First-principles data

| Formula | Symmetry | Method | Remark | Result |
|---|---|---|---|---|
| Hf2Zr3C3 | P63/mmc | r2SCAN | - | volume of the conventional unit cell (16 atoms) 251.2 Å³ |
| GaAlH4S2BrCl5 | P1 | r2SCAN+rVV10 | - | unit-cell volume (Z = 1) 296.0 Å³ |
| Mn2IrO4 | Cmmm | SevenNet-0 (machine-learned potential) | - | volume of the conventional unit cell 179.8 Å³; number of formula units Z 2 |
| Zr4N | Pm-3m | PET-OMAD-S (machine-learned potential) | - | cell volume V (Z = 1) 91.93 Å³ |
| Ga2AlP3 | Cmc21 | PBEsol | - | conventional cell volume (Z = 4) 485.5 Å³ |
| Bi2CuO2I3 | P21/m | r2SCAN+rVV10 | - | cell volume (Z = 2) 411.0 Å³ |
| cesium manganese bromide (CsMnBr3) | P63/mmc | SevenNet-l3i5 (machine-learned potential) | not the ground state | unit cell volume (Z = 2) 349.9 Å³ |
| AgVO3 | Cmme | PBE | - | conventional cell volume 448.4 Å³; number of formula units Z 4 |
| C10H14O2 | P21/c | r2SCAN+rVV10 | - | volume of the conventional unit cell 431.1 Å³; number of formula units Z 2 |
| La4BiTe3 | I4/mmm | r2SCAN | - | cell volume 558.7 Å³; number of formula units Z 2 |
| Ca2MgCl6 | C2/m | r2SCAN+rVV10 | - | unit cell volume (Z = 2) 458.8 Å³ |
| PtNiSn2 | P4mm | PBEsol | - | unit cell volume 71.17 Å³; number of atoms in the cell 4 |
| Mg3VO4 | Pm-3m | HSE06 | - | unit cell volume 75.92 Å³; number of atoms in the cell 8; volume per atom 9.490 Å³ |
| Nb2Ge | I4/mmm | PBEsol | - | cell volume V 202.3 Å³; number of atoms in the cell 12; volume per atom 16.86 Å³ |
| Y5Co | C2/m | r2SCAN | - | cell volume (Z = 2) 346.3 Å³ |
| Mo3Al5 | P4/mmm | EAM (force field) | - | conventional cell volume (Z = 1) 138.0 Å³; volume per atom 17.25 Å³ |